First-principles data

Q: What does DFT-PBE give for GePb3C3Sn [Pm]?
A: The unit cell volume is 180.2 Å³ and the number of formula units Z is 1.

Task: estimate the SevenNet-l3i5 (machine-learned potential) result for Zn2NiO3 [P-3m1].
Answer: unit cell volume 59.32 Å³ and number of atoms in the cell 6